Calculated properties

Calculations on rhombohedral Rb2PbSe2O8 (R-3m) with HSE06+BSE yield an E_b^exc of the direct-exciton ground state of 1.551 eV, an excitation energy of the lowest-lying bright excitonic state of 4.091 eV and a real part of the complex refractive index at 589 nm with excitonic effects of 1.923.
With r2SCAN + spin-orbit coupling, we obtain for free holes in tetragonal Sr3TiO5 (I4/mcm) a Seebeck coefficient at 300 K and a carrier concentration of 1e+18 cm⁻³ of 769 μV/K, a Seebeck coefficient at 300 K and a carrier concentration of 1e+19 cm⁻³ of 570 μV/K, a Seebeck coefficient at 300 K and a carrier concentration of 1e+20 cm⁻³ of 372 μV/K and a Seebeck coefficient at 300 K and a carrier concentration of 1e+21 cm⁻³ of 174 μV/K.